Simulation summary

When Eu2PO3N (C2/m) is calculated with HSE06 hybrid DFT, the band gap by HSE06 is 2.74 eV.